* LiAuAt2 [P3m1, #156]: PET-MAD-S 1.6 (machine-learned potential) cell volume 150.1 Å³, number of atoms in the cell 4, volume per atom 37.54 Å³
* Mg2MoN2F [P-6m2, #187]: PBEsol conventional cell volume 67.99 Å³, number of atoms in the cell 6, volume per atom 11.33 Å³
* Pb2InTe3 [P-3m1, #164]: r2SCAN+rVV10 cell volume V 194.9 Å³, number of atoms in the cell 6
* IrAu3N [Pm-3m, #221]: PBEsol cell volume (5 atoms) 74.37 Å³, volume per atom 14.87 Å³
* B2 RbBr: PET-OMAD-S (machine-learned potential) unit-cell volume 67.59 Å³, number of atoms in the cell 2
* Cs2PbSnBr6 [P4/m, #83]: RPBE volume of the conventional unit cell (Z = 1) 425.0 Å³
* ordered Ge0.125Si0.875 [R3m, #160]: PBEsol unit-cell volume (hexagonal axes, 24 atoms) 488.5 Å³
* Ru2GeZn [P4/mmm]: HSE06 unit-cell volume 53.72 Å³, number of formula units Z 1
* tetragonal LaC2 [I4/mmm, #139]: r2SCAN cell volume 102.8 Å³, number of atoms in the cell 6
* PbCdSn2Se4 [I4/mmm, #139]: r2SCAN unit cell volume 428.4 Å³, number of atoms in the cell 16, volume per atom 26.77 Å³
* ordered Si0.5Sn0.5O2 [P21/c, #14]: PBEsol unit cell volume 117.9 Å³, number of atoms in the cell 12
* ScZn3AlO6 [R3m, #160]: rigid-ion Morse (force field) unit cell volume (hexagonal axes, 33 atoms) 363.2 Å³
* GeF2 [Pnma, #62]: r2SCAN+rVV10 unit cell volume 179.8 Å³, number of formula units Z 4
* LaSeBr [P4/nmm, #129]: r2SCAN+D3(BJ)-ATM unit-cell volume (Z = 2) 164.5 Å³
* HgMnSSe [P3m1, #156]: PBE (remark: not the ground state) cell volume (4 atoms) 105.4 Å³
* Zn6Se7 [C2/c]: r2SCAN+rVV10 conventional cell volume 1192 Å³, number of formula units Z 4, volume per atom 22.93 Å³